Computed values

DFT-r2SCAN run on Ca4PNSe (Cmcm, no. 63) finished: field gradient Vzz (P) = -2.85 ×10²¹ V/m², field gradient's asymmetry (P) = 0.13, field gradient Vzz (N) = 2.14 ×10²¹ V/m², field gradient's asymmetry (N) = 0.05, quadrupole coupling size (N) = 1.06 MHz, highest NQR line (N) = 0.807 MHz
r²SCAN+U run on Bi25FeO39 (P1, no. 1) finished: field gradient Vzz (Fe) = -2.14 ×10²¹ V/m², field gradient's asymmetry (Fe) = 0.42
DFT-r2SCAN run on Ba3Ir2NbO9 (P63/mmc, no. 194) finished: field gradient Vzz (Nb) = 1.87 ×10²¹ V/m², field gradient's asymmetry (Nb) = 0.00, quadrupole coupling size (Nb) = 14.5 MHz, highest NQR line (Nb) = 2.41 MHz
DFT-r2SCAN run on Rh2Zn11 (I-43m, no. 217) finished: field gradient Vzz (Rh) = -1.09 ×10²¹ V/m², field gradient's asymmetry (Rh) = 0.00
DFT-r2SCAN run on Ca2LaRhPt2Pb3 (Amm2, no. 38) finished: field gradient Vzz (Ca) = 0.72 ×10²¹ V/m², field gradient's asymmetry (Ca) = 0.12, quadrupole coupling size (Ca) = 0.708 MHz, highest NQR line (Ca) = 0.151 MHz, field gradient Vzz (La) = -2.89 ×10²¹ V/m², field gradient's asymmetry (La) = 0.84
DFT-r2SCAN run on Nb6WMo (Amm2) finished: field gradient Vzz (W) = 3.28 ×10²¹ V/m², field gradient's asymmetry (W) = 0.14, field gradient Vzz (Mo) = 1.20 ×10²¹ V/m², field gradient's asymmetry (Mo) = 0.46, quadrupole coupling size (Mo) = 0.636 MHz, highest NQR line (Mo) = 0.184 MHz
r²SCAN+rVV10 run on RbCd3Br7 (C2/m, no. 12) finished: field gradient Vzz (Rb) = 3.62 ×10²¹ V/m², field gradient's asymmetry (Rb) = 0.63, quadrupole coupling size (Rb) = 11.7 MHz, highest NQR line (Rb) = 6.21 MHz
DFT-r2SCAN run on Sc2CoZnC (P4/mmm, no. 123) finished: field gradient Vzz (C) = -2.01 ×10²¹ V/m², field gradient's asymmetry (C) = 0.00
DFT-r2SCAN run on Hf3Zr3AuSb2 (P-62m, no. 189) finished: field gradient Vzz (Hf) = 9.24 ×10²¹ V/m², quadrupole coupling size (Hf) = 753 MHz, highest NQR line (Hf) = 160 MHz, field gradient Vzz (Zr) = -6.28 ×10²¹ V/m², field gradient's asymmetry (Zr) = 0.87
DFT-r2SCAN run on Zr5S4 (I4/m, no. 87) finished: field gradient Vzz (S) = 1.51 ×10²¹ V/m², field gradient's asymmetry (S) = 0.18, quadrupole coupling size (S) = 2.53 MHz, highest NQR line (S) = 1.27 MHz
DFT-r2SCAN run on Fe3Ga (I4/mmm, no. 139) finished: field gradient Vzz (Ga) = 0.61 ×10²¹ V/m², field gradient's asymmetry (Ga) = 0.00, quadrupole coupling size (Ga) = 2.53 MHz, highest NQR line (Ga) = 1.27 MHz
DFT-r2SCAN run on Zr3Pd2Zn (P4mm, no. 99) finished: field gradient Vzz (Zn) = -0.38 ×10²¹ V/m², field gradient's asymmetry (Zn) = 0.00, quadrupole coupling size (Zn) = 1.11 MHz, highest NQR line (Zn) = 0.332 MHz
r²SCAN+U run on Ba2Cu3CmO6 (P4/mmm, no. 123) finished: field gradient Vzz (Ba) = 14.1 ×10²¹ V/m², field gradient's asymmetry (Ba) = 0.00, quadrupole coupling size (Ba) = 80.2 MHz, highest NQR line (Ba) = 40.1 MHz
DFT-r2SCAN run on Sr2CaWO6 (C2/m) finished: field gradient Vzz (Sr) = -5.10 ×10²¹ V/m², field gradient's asymmetry (Sr) = 0.61, quadrupole coupling size (Sr) = 37.6 MHz, highest NQR line (Sr) = 6.07 MHz, field gradient Vzz (Ca) = -1.37 ×10²¹ V/m², field gradient's asymmetry (Ca) = 0.07
DFT-r2SCAN run on Ca2AgIn (P4/mmm, no. 123) finished: field gradient Vzz (Ca) = -0.62 ×10²¹ V/m², field gradient's asymmetry (Ca) = 0.97, quadrupole coupling size (Ca) = 0.614 MHz, highest NQR line (Ca) = 0.118 MHz, field gradient Vzz (Ag) = 2.36 ×10²¹ V/m², field gradient's asymmetry (Ag) = 0.00
DFT-r2SCAN run on MgCu4As2 (P42/mnm, no. 136) finished: field gradient Vzz (Mg) = -0.58 ×10²¹ V/m², field gradient's asymmetry (Mg) = 0.04, quadrupole coupling size (Mg) = 2.81 MHz, highest NQR line (Mg) = 0.842 MHz, field gradient Vzz (Cu) = 1.46 ×10²¹ V/m², field gradient's asymmetry (Cu) = 0.41
DFT-r2SCAN run on 3R-LiTiS2 (R-3m) finished: field gradient Vzz (Li) = 0.00 ×10²¹ V/m², field gradient Vzz (Ti) = -1.22 ×10²¹ V/m², field gradient's asymmetry (Ti) = 0.00, quadrupole coupling size (Ti) = 7.28 MHz, highest NQR line (Ti) = 1.56 MHz, field gradient Vzz (S) = -0.50 ×10²¹ V/m²
DFT-r2SCAN run on TiCrAlC (P-3m1) finished: field gradient Vzz (Ti) = 3.39 ×10²¹ V/m², field gradient's asymmetry (Ti) = 0.05, quadrupole coupling size (Ti) = 20.3 MHz, highest NQR line (Ti) = 4.34 MHz, field gradient Vzz (Cr) = -0.83 ×10²¹ V/m², field gradient's asymmetry (Cr) = 0.38
r²SCAN+rVV10 run on K2TlPbBr6 (P21/c, no. 14) finished: field gradient Vzz (K) = -0.84 ×10²¹ V/m², field gradient's asymmetry (K) = 0.62, quadrupole coupling size (K) = 1.22 MHz, highest NQR line (K) = 0.650 MHz, field gradient Vzz (Tl) = 3.02 ×10²¹ V/m², field gradient's asymmetry (Tl) = 0.22
r²SCAN+U+rVV10 run on KCoScCl6 (C2, no. 5) finished: field gradient Vzz (K) = -0.89 ×10²¹ V/m², field gradient's asymmetry (K) = 0.02, quadrupole coupling size (K) = 1.30 MHz, highest NQR line (K) = 0.650 MHz, field gradient Vzz (Co) = 8.21 ×10²¹ V/m², field gradient's asymmetry (Co) = 0.16
DFT-r2SCAN run on Zr5Nb (Cmmm, no. 65) finished: field gradient Vzz (Nb) = 5.16 ×10²¹ V/m², field gradient's asymmetry (Nb) = 0.04, quadrupole coupling size (Nb) = 39.9 MHz, highest NQR line (Nb) = 6.65 MHz
DFT-r2SCAN run on Ti3InAl2 (P4/mmm, no. 123) finished: field gradient Vzz (In) = -11.8 ×10²¹ V/m², field gradient's asymmetry (In) = 0.00, quadrupole coupling size (In) = 220 MHz, highest NQR line (In) = 36.7 MHz, field gradient Vzz (Al) = -2.23 ×10²¹ V/m², field gradient's asymmetry (Al) = 0.00
r²SCAN+rVV10 run on KNaPb2Cl6 (R3, no. 146) finished: field gradient Vzz (K) = 1.16 ×10²¹ V/m², field gradient's asymmetry (K) = 0.00, quadrupole coupling size (K) = 1.70 MHz, highest NQR line (K) = 0.848 MHz, field gradient Vzz (Na) = 0.171 ×10²¹ V/m², field gradient's asymmetry (Na) = 0.00
r²SCAN+rVV10 run on Cs3Tl2AgBr9 (P-3m1) finished: field gradient Vzz (Tl) = 1.52 ×10²¹ V/m², field gradient's asymmetry (Tl) = 0.00, field gradient Vzz (Ag) = -0.16 ×10²¹ V/m², field gradient's asymmetry (Ag) = 0.00